Computed values

We ran r2SCAN with spin–orbit coupling on hole-type charge carriers in Ca4P2Se (Fd-3m, no. 227) and found that its (PF/τ)_max (300 K) is 53 ×10¹⁰ W/(m K² s), its (PF/τ)_max (600 K) is 57 ×10¹⁰ W/(m K² s) and its (PF/τ)_max (900 K) is 58 ×10¹⁰ W/(m K² s).
When holes in BaCuScS3 (Cmcm) is calculated with r2SCAN with spin–orbit coupling (remark: The undoped crystal's own electrons and holes change the coefficient by 10 μV/K or more up to 10¹⁸ per cm³ at 900 K, and the second set's often at heavier doping and lower temperature too. Those values hang on the gap, and on giving electrons and holes the same relaxation time. r2SCAN usually makes a gap too narrow. HSE06 gives these bands a gap of 1.76 eV), the highest power factor normalised by the relaxation time at 300 K with a Seebeck coefficient of magnitude no less than 100 microvolts per K is 5.6 ×10¹⁰ W/(m K² s).